{"formula": "tetragonal TbCuAs2", "sg": "No. 129", "case": "gap: HSE06", "xc": "PBEsol, with independent particles", "thickness for an optical density of 3 at 193 nm [nm]": 47, "film's refractive index n at 193 nm": 1.85, "film's extinction coefficient k at 193 nm": 2.28}
{"formula": "orthorhombic WMo2NiB3", "sg": "No. 63", "case": "gap: HSE06", "xc": "r2SCAN, with independent particles", "thickness for an optical density of 3 at 193 nm [nm]": 43, "film's refractive index n at 193 nm": 2.08, "film's extinction coefficient k at 193 nm": 2.42}